First-principles data

| Formula | Symmetry | Functional | Result |
|---|---|---|---|
| rubidium hexafluorotantalate(V) (RbTaF₆) | Fm3̄m | WC | atomic volume 25.7 Å³/atom |
| ZrMnRh2 | P4/mmm | DFT (r2SCAN) | near-Fermi-level density of states (DOS, window half-width ≈ 0.4 eV) 0.314 states/eV per atom; maximum atom-resolved spin moment 3.952 μ_B |